Computed values

When TiW2Al5 in P4/mmm is calculated with PBEsol+DMFT, the electronic heat capacity coefficient γ is 11.128 mJ/(mol K²). When the (11-20) surface of Zr2VC in P63/mmc (4.8 Å film) is calculated with PBEsol+DMFT, the electronic heat capacity coefficient γ is 10.540 mJ/(mol K²). We ran PBEsol+DMFT on Ni2AuIn in P4/mmm and found that its electronic heat capacity coefficient γ is 3.444 mJ/(mol K²). We ran PBEsol+DMFT on K2NiF4-type Sr<sub>2</sub>VO<sub>4</sub> ((001) plane strained biaxially by +1.5%, remaining dimensions unchanged) and found that its electronic heat capacity coefficient γ is 37.849 mJ/(mol K²). We ran PBEsol+DMFT on a thin film exposing the (001) face of TiGa<sub>2</sub> (ca. 12 Å thick) and found that its electronic heat capacity coefficient γ is 3.081 mJ/(mol K²). We ran PBEsol+DMFT on Sr<sub>2</sub>Ni<sub>3</sub> in #71 and found that its electronic heat capacity coefficient γ is 10.375 mJ/(mol K²). We ran PBEsol+DMFT on Ni3C in R-3c and found that its electronic heat capacity coefficient γ is 8.304 mJ/(mol K²). In experiments on Nb (bcc, Im-3m), the Sommerfeld coefficient is 7.8 mJ/(mol K²). When A15 Nb is calculated with PBEsol+DMFT, the electronic heat capacity coefficient γ is 3.630 mJ/(mol K²). We ran PBEsol+DMFT on CrNi<sub>2</sub> in #69 and found that its electronic heat capacity coefficient γ is 13.554 mJ/(mol K²). When MoNi7 in Fm-3m (-4.5% biaxial strain in the (001) plane) is calculated with PBEsol+DMFT, the electronic heat capacity coefficient γ is 30.680 mJ/(mol K²). We ran PBEsol+DMFT on V4CN3 in Pmm2 (on the lattice of Ta4CN3) and found that its electronic heat capacity coefficient γ is 24.064 mJ/(mol K²). When Ta<sub>4</sub>MoSi<sub>3</sub> in #65 (at p = 2 GPa) is calculated with PBEsol+DMFT, the electronic heat capacity coefficient γ is 11.224 mJ/(mol K²).